DFT results

Co1 Fe2 Pd3 [P2/m]
functional: r2SCAN
remark: another spin order may be lower
net moment: 9.53 μB/formula unit

Bi1 Ca4 Hg3 [I4/mmm]
functional: r2SCAN
net moment: 0.00 μB/formula unit

Cs1 F5 Pd2 [Imma]
functional: PBE
net moment: 0.00 μB/formula unit

Al2 Hg1 O6 Si1 [P21/c]
functional: r2SCAN
net moment: 0.00 μB/formula unit

Al1 Gd2 P3 Sr1 [Cmce]
functional: PBE+U
remark: another spin order may be lower
net moment: 14.7 μB/formula unit

As1 Ge1 Hf1 [P4/nmm]
functional: r2SCAN
net moment: 0.00 μB/formula unit

Ba4 O12 Ru3 Ti1 [R-3m]
functional: PBEsol
remark: other calculations of this phase find no net moment
net moment: 2.65 μB/formula unit

As2 Ba1 Co1 Ni1 [I-4m2]
functional: r2SCAN
net moment: 0.00 μB/formula unit

Hf3Ni2Si3 [Cmcm]
functional: r2SCAN
net moment: 0.00 μB/formula unit

S4 Se1 Zn5 [R3m]
functional: HSE06+D3
net moment: 0.00 μB/formula unit

L10 CoPt [P4/mmm]
functional: OFR2
net moment: 2.3 μB/formula unit

Co4 Fe3 Ni2 Si3 [P-3m1]
functional: r2SCAN
remark: another spin order may be lower
net moment: 15.45 μB/formula unit

La2Fe2O7 [Fd-3m]
functional: r2SCAN+U
net moment: 8.00 μB/formula unit

Mo1 O7 Si2 [Pnc2]
functional: r2SCAN+rVV10
net moment: 0.00 μB/formula unit

Cu3 Ti1 Zn4 [P4/mmm]
functional: r2SCAN
net moment: 0.00 μB/formula unit

CdMnSe2 [Cm]
functional: mBJ
net moment: 0.00 μB/formula unit

cinnabar CdTe [P3221]
functional: HSE06+D3
net moment: 0.00 μB/formula unit

C1 Fe2 Mn3 Si1 [Cmcm]
functional: r2SCAN
net moment: 0.00 μB/formula unit

Co1 Ir3 Ni2 Si3 [I-4m2]
functional: LDA
remark: another spin order may be lower
net moment: 1.31 μB/formula unit

Ti9Ge7 [P312]
functional: PBEsol
net moment: 0.00 μB/formula unit

Fe1 Zn1 Zr1 [Imma]
functional: r2SCAN
net moment: 1.4 μB/formula unit

Fe1 Mo1 Ni1 Pt1 [P4mm]
functional: PBE
remark: another spin order may be lower
net moment: 3.42 μB/formula unit

La2Pt3Ge [Pmm2]
functional: r2SCAN
net moment: 0.00 μB/formula unit

Fe2PdPt8 [C2/m]
functional: r2SCAN
net moment: 9.59 μB/formula unit

CaTi2O4 [Cmcm]
functional: r2SCAN+U+rVV10
net moment: 0.00 μB/formula unit

Cu2 F1 P1 Se4 [P-42m]
functional: r2SCAN+rVV10
net moment: 0.00 μB/formula unit

As2 S1 Zr3 [R-3m]
functional: r2SCAN
net moment: 0.00 μB/formula unit

pyrochlore Sm2Sn2O7
functional: HSE06
remark: 4f moments left out
net moment: 0.00 μB/formula unit

Ag1 Ge1 Sn2 Ta2 Ti1 Zn1 [C2]
functional: r2SCAN
remark: the magnetic order is undecided
net moment: 0.00 μB/formula unit

Al1 Ga1 Nb1 [Imm2]
functional: r2SCAN
net moment: 0.00 μB/formula unit

Hf2 In1 Nb1 [P4/mmm]
functional: r2SCAN
net moment: 0.00 μB/formula unit

fluorite-type YbH2
functional: r2SCAN
net moment: 0.00 μB/formula unit